With phonons alone in r²SCAN, at 300 K, we obtain for tetragonal NaBaNb2O6 (space group #123) a mean free path of electrons at 300 K in r2SCAN, with any correction for spin-orbit coupling of 13.8 nm and a phonon-limited resistivity at 300 K in r2SCAN, with any correction for spin-orbit coupling of 16.42 μΩ cm.
With r2SCAN, we obtain for the (001) surface of tetragonal ordered Hf0.2Zr0.8C (space group #139) (ZrC-terminated, with ZrC and HfC beneath) an outer atoms move out from slab middle (Zr) of -0.09 Å and an outer atoms move out from slab middle (C) of -0.03 Å.